DFT results

Q: What does HSE06 give for C16H14MnN8 (space group P21/c, no. 14)?
A: The calculated band-gap energy is 3.91 eV.

Task: estimate the r²SCAN+U result for double perovskite YNMO.
Answer: pressure coefficient of the band gap dE_g/dP 8.0 meV/GPa, calculated V(dE_g/dV) -1.56 eV, fractional change in magnetic moment per fractional change in volume 0.23 and B 194 GPa

Task: estimate the r²SCAN+rVV10 result for AgTe4 (space group C2, no. 5).
Answer: net magnetic moment μ 0.00 μ_B/atom

Task: estimate the r²SCAN result for the (001) surface plane of Nd3TaO7 (space group C2221, no. 20) (outermost layer Nd2O3, subsurface O and, on the other side, outermost layer O, subsurface O and NdTa).
Answer: mean surface excess energy per unit area 1.23 J m-2, depth of empty surface states below the conduction band minimum 0.40 eV and directionally averaged mean tensile surface stress f 0.8 N/m

Q: What does r²SCAN give for SmCr2Si2 (space group I4/mmm)?
A: The bulk modulus B is 99 GPa.

Q: What does GFN1-xTB (tight binding) give for Ga2AlBP4 (space group P3m1, no. 156)?
A: The lowest ω_opt(Γ) (< 0 if imaginary) is 64.21 1/cm.

Task: estimate the r²SCAN result for Ca2Co12As7 (space group P-6, no. 174).
Answer: bulk modulus B 145 GPa

Q: What does r²SCAN give for Mg6Ni (space group P-1, no. 2)?
A: The average volume of magnesium atoms by Bader partitioning is 13.4 Å3 and the average volume of nickel atoms by Bader partitioning is 56.9 Å3.

Task: estimate the r²SCAN+U with independent particles and HSE06's gap, where absorption reaches 1 per μm result for MgNi4O8 (space group R-3m, no. 166) (gap: HSE06, wavelength: 496, thickness: 200) (remark: 0.57 eV above the gap).
Answer: optical absorption edge taken at α = 1 μm⁻¹ 2.51 eV

Task: estimate the r²SCAN result for Cr2PtPdNi2 (space group P4/mmm, no. 123) (remark: not the ground state; doubtful).
Answer: bulk modulus B 248 GPa

Task: estimate the PBEsol+DMFT at 600 K result for Li6OsN4 (space group P42/nmc, no. 137).
Answer: magnetic-ion share of the DMFT DOS at the gap edge where that share is smaller (0 if gapless or if a wide band sets the gap) 0.00 %

Q: What does r²SCAN give for Ca2UPuN4 (space group P2/m, no. 10)?
A: The number of electrons in occupied 5f states per Pu atom is 5.1, the plutonium 5f band centre (filled states only, Fermi level at zero) is -1.21 eV, the number of electrons in occupied 2p states per N atom is 4.1 and the nitrogen 2p band centre (filled states only, Fermi level at zero) is -3.29 eV.